DFT results

Task: estimate the r2SCAN result for monoclinic La₈RuIrPt₂ (P2/m).
Answer: electrons per atom (filled shells, La 5d) 2.1, band centre from the Fermi level (filled shells, La 5d) -1.89 eV, electrons per atom (filled shells, La 4f) 0.2, band centre from the Fermi level (filled shells, La 4f) -2.21 eV, electrons per atom (filled shells, Ru 4d) 7.4 and band centre from the Fermi level (filled shells, Ru 4d) -2.13 eV

Task: estimate the r2SCAN result for monoclinic Ag₂Au₃Zn₇ (P2/m).
Answer: absorption of a small sphere in water (400 to 700 nm) 13 μm²/μm³ and absorption of a small sphere in water (700 to 1350 nm) 3.5 μm²/μm³

Q: What does r2SCAN give for tetragonal Ni₂As (P4/nmm)?
A: The colour CIELAB (L*) is 77, the colour CIELAB (a*) is 1, the colour CIELAB (b*) is 6 and the colour CIELAB (C*) is 6.

Task: estimate the PET-OMat-S (machine-learned potential) result for tetragonal Ir₅Au (P4/mmm).
Answer: bulk modulus 274 GPa

Task: estimate the HSE06 result for monoclinic SnMoO₂ (P2/c).
Answer: sizes of the largest moments within atomic spheres (Mo) 1.71 μB

Q: What does r2SCAN+rVV10 with HSE06 band edges give for P63mc CdS(10-10) on Fm-3m SnF3(100)?
A: The valence offset (film less substrate) is 1.03 eV and the conduction offset (film less substrate) is -0.748 eV.

Q: What does LDA give for A15 Nb₃Sn (Pm3̄n)?
A: The density of states within about 0.2 eV of the Fermi level is 1.458 states/eV per atom.

Task: estimate the LDA+U result for Ti substituting for V in Sr2V2O7 (C2/m) (1 in 6).
Answer: net spin moment of the cell 1 μB and largest spin moment on one atom 0.415 μB